Q: What does HSE06 give for AuIrSe4 (P2/m)?
A: The computed band gap is 0.66 eV.

Q: What does r2SCANh give for AuZn$_{16}$Ge$_{8}$Si$_{8}$As$_{31}$ (P1, No. 1)?
A: The computed band gap with spin-orbit coupling is 1.13 eV, the density is 5.17 g/cm³ and the energy above competing phases is 18 meV/atom.